{"compound": "Ti4MnCu", "space_group": "P4/mmm", "system": "Hf substituting for Ti (13-fold site), 1 in 16", "method": "PBEsol+DMFT", "largest persistent d-electron local moment in the paramagnet [μ_B]": 0.431, "highest instantaneous on-site magnetic moment of the d electrons [μ_B]": 1.869}
{"compound": "B3 V1", "space_group": "C2/m", "system": "(001) surface, thickness t = 5.5 Å", "method": "mBEEF", "electronic DOS in a window of about ±0.2 eV centered on the Fermi energy [states/eV per atom]": 0.176}
{"compound": "Al1 Co3 Mo2", "space_group": "P4/mmm", "method": "rSCAN", "remark": "doubtful: it includes the strain energy of another functional's geometry", "formation enthalpy [eV atom⁻¹]": -0.09}
{"compound": "C20H8S2", "space_group": "P21/c", "system": "at 1.5 gigapascals", "method": "r²SCAN+D3(BJ)-ATM", "remark": "doubtful: the result may have an error that comes from the set-up or the analysis", "electron band mass [mₑ]": 7.60}